Calculated properties

Task: estimate the derived from AMSET without the carriers' screening of phonons (r2SCAN's bands fitted to HSE06's, with spin-orbit coupling), and from the phonons' Boltzmann equation (r2SCAN+rVV10) result for Al₂SbP [I-42d, no. 122].
Answer: peak p-type ZT at 600 K with the lattice thermal conductivity scaled from 300 K 0.11

Task: estimate the r2SCAN result for CsRbAlInO₄ [P2/m, no. 10].
Answer: average Al-site bond length (6 nearest neighbors) 2.052 Å

Q: What does r2SCAN give for Nb on Y's site in amorphous Y2O3 (mean over sites, Fermi level at the valence band's top, against bcc Nb and hcp Y) (remark: the same calculation in HSE06 failed its lab check; a learned potential made the glass)?
A: The formation energy in charge state +2 is -2.40 eV, the formation energy in charge state +1 is 0.57 eV, the formation energy in charge state 0 is 4.12 eV and the formation energy in charge state -1 is 7.79 eV.

Q: What does RPA+ on HSE06's orbitals give for iron diffusing interstitially in bixbyite Sc₂O₃ (charge state +1, unpaired electrons: 3) (remark: this method missed its lab check)?
A: The migration barrier in all three dimensions is 1.33 eV.

Q: What does r2SCAN+rVV10 give for CuPdSe2Cl [Pnma]?
A: The energy above the lowest-energy combination of other phases is 8 meV atom⁻¹.

Task: estimate the r2SCAN+SOC result for negative charge carriers (e⁻) in HfNb(PO₄)₃ [R3c, no. 161].
Answer: peak thermoelectric power factor per relaxation time at 300 K 11 ×10¹⁰ W/(m K² s), peak thermoelectric power factor per relaxation time at 600 K 9.3 ×10¹⁰ W/(m K² s) and peak thermoelectric power factor per relaxation time at 900 K 7.8 ×10¹⁰ W/(m K² s)

Q: What does r2SCAN give for the Cu-Ga-Al compound Cu₁₂GaAl₃ [P4/mmm, no. 123]?
A: The C_abs/V of a small sphere in water (400–700 nm) is 24 μm²/μm³ and the C_abs/V of a small sphere in water (700–1350 nm) is 0.94 μm²/μm³.

Q: What does r2SCANh give for CaMg₃Si₂ (calcium magnesium silicide) [Pn-3m, no. 224] (remark: doubtful: it includes the strain energy of another functional's geometry)?
A: The Mg₂Si–Ca₂Si mixing energy (Fm-3m endmembers as reference) is 80.03 meV atom⁻¹.

Q: What does r2SCAN+U give for CoSn₂O₅ (cobalt tin oxide) [Cmcm, no. 63] (absolute temperature 600 K)?
A: The grain-interior phonon thermal conductivity parallel to a at 100 nm grain size is 2.7 W/(m·K), the b-axis κph within one 100 nm crystallite is 2.5 W/(m·K) and the lattice thermal conductivity along the c axis within a single 100 nm grain is 2.9 W/(m·K).

Task: estimate the an independent-particle absorption spectrum (r2SCAN, shifted to HSE06's gap) result for Pb3LaTiNb3O14 [P1].
Answer: computed offset of the absorption edge above Eg 0.22 eV, double refraction for 589 nm light 0.132 and n(589 nm) 2.51

Task: estimate the PBEsol result for SrB₂PtO₆ [R-3, no. 148] (+1% (11-20) biaxial strain).
Answer: wavenumber of the lowest-lying optical phonon at the Brillouin zone centre (negative if imaginary) 113.6 1/cm, direction-averaged optical dielectric constant 4.488 and n_avg (long-wavelength limit, mean over directions) 2.119

Task: estimate the r2SCAN result for SrNiGaGe2 [I-4m2].
Answer: Ge NQR frequency ν_NQR (highest line) 6.20 MHz

Q: What does PBEsol give for beta-Ga₂O₃ (+3% (010) biaxial strain)?
A: The static relative permittivity is 13.
Experiment gives unstrained Ga2O3 (C2/m) a static permittivity of 10 (approximate).

Task: estimate the r2SCAN result for the Y-Rh-Al compound Y₆Rh₂Al [Immm, no. 71].
Answer: plasma frequency 1.66 eV, Fermi velocity vF (rms) 1.89 ×10⁵ m/s, product of resistivity and mean free path 37.1 ×10⁻¹⁶ Ω m², ħω_p,min 1.46 eV, max. plasma freq. 1.99 eV and figure of merit ρλ along the optimal transport axis 26.1 ×10⁻¹⁶ Ω m²

Task: estimate the r2SCAN result for the Sr-Ni-Cu compound SrNiCu₂ [R3m, no. 160].
Answer: formation energy from the elements 0.0 eV per atom

Q: What does r2SCAN+SOC give for SnGe₄Te₄Se [R3m, no. 160] (remark: The undoped crystal's own electrons and holes change the coefficient by 10 μV/K or more up to 10¹⁸ per cm³ at 600 K and up to 10¹⁹ at 900 K, and the second set's often at heavier doping and lower temperature too. Those values hang on the gap, and on giving electrons and holes the same relaxation time. r2SCAN usually makes a gap too narrow. HSE06 gives these bands a gap of 0.61 eV)?
A: The Sa (undoped, 300 K) is 197 μV/K, the Sa (undoped, 600 K) is 80 μV/K and the Sa (undoped, 900 K) is 40 μV/K.

Q: What does r2SCAN give for ScTiFeCo₃GaAl [R3m, no. 160]?
A: The average volume per atom is 13 Å3/atom.

Q: What does r2SCAN give for the Mössbauer hyperfine parameters of 155Gd in Ba₂GdPaO₆ (barium gadolinium protactinium oxide) [Fm-3m, no. 225]?
A: The isomer shift δ at the Gd site referred to a source embedded in SmPd₃ is 0.42 mm/s and the signed quadrupole coupling constant (QCC) of Gd is 0.00 mm/s.

Q: What does r2SCAN give for Cs₄CaZn₃F₁₂ (cesium calcium zinc fluoride) [R-3m, no. 166]?
A: The electron eff. mass (ab plane) is 0.52 m_e and the electron effective mass along c is 0.47 m_e.

Q: What does RPBE give for the (010) surface plane of marcasite-type CuSe₂?
A: The DFT (RPBE) adsorption energy for O* is 2.27 eV.

Task: estimate the HSEsol result for the Pd-Ag-Cu-In compound Pd₂AgCuIn [R3m, no. 160].
Answer: computed bandgap 0.0 eV

Q: What does r2SCAN+U+rVV10 give for Mg₄NiO₄(OH)₂ [R-3m, no. 166]?
A: The density is 3.78 g/cm3 and the energy above the lowest-energy combination of other phases is 19 meV atom⁻¹.

Q: What does HSE06 give for the Ir-Sn compound IrSn₂ [Fm-3m, no. 225]?
A: The elastic tensor component C44 is 34.28 GPa, the Hill-averaged Poisson ratio is 0.373, the vL (polycrystal) is 4.035 km s⁻¹, the polycrystalline transverse sound velocity is 1.816 km s⁻¹ and the Debye temperature ΘD from the average sound velocity is 220.1 K.

Q: What does HLE17 give for SeOCl₂ [P2₁/m, no. 11] (under 2 GPa)?
A: The median energy of optical excitations is 5.325 eV.

Task: estimate the r2SCAN result for Y₃AuN (yttrium gold nitride) [Pm-3m, no. 221].
Answer: electronic density of states N(EF) with SO coupling 0.93 per eV per atom

Q: What does r2SCAN+rVV10 give for K2Pu2HfTe6 [C2/m]?
A: The mean Bader effective charge QB of K is 0.80 e, the mean Bader effective charge QB of Pu is 1.60 e, the mean Bader effective charge QB of Hf is 1.90 e and the mean Bader effective charge QB of Te is -1.12 e.

Q: What does HSE06 give for β′-As2Te3 [P21/m]?
A: The computed bandgap is 0.7 eV.
In experiments on As2Te3 (monoclinic, C2/m), the band gap is 1.0 eV (0 K).

Task: estimate the r2SCAN+U+rVV10 result for the (101) surface plane of TiO(SeO₄) [P4/n, no. 85].
Answer: surface formation energy 0.7 J/m2

Q: What does r2SCAN+rVV10 give for Pb₂MgI₆ (lead magnesium iodide) [C2/m, no. 12]?
A: The minimum Mg–I interatomic distance is 2.93 Å and the minimum Pb–I interatomic distance is 3.19 Å.

Q: What does r2SCAN give for Eu₂ScSbO₆ [Fm-3m, no. 225]?
A: The O NQR frequency ν_NQR (highest line) is 1.14 MHz.

Q: What does r2SCAN+rVV10 give for MgIn₂Te₂Se₂ [C2, no. 5]?
A: The energy above the hull (EAH) is 41 meV atom⁻¹, the cohesion energy is 3.25 eV per atom, the density is 4.98 g/cm3 and the energy of formation including the spin-orbit interaction is -0.742 eV per atom.

Task: estimate the PBE0 result for the vacancy-hydrogen pair (V_Zr–Hᵢ) in HfZrO₄ (hafnium zirconium oxide) [Pc, no. 7] (long-range-ordered alloy) (remark: the host may rearrange around v_Zr–H_i(0)).
Answer: (0/-1) thermodynamic transition level above the valence band edge 1.98 eV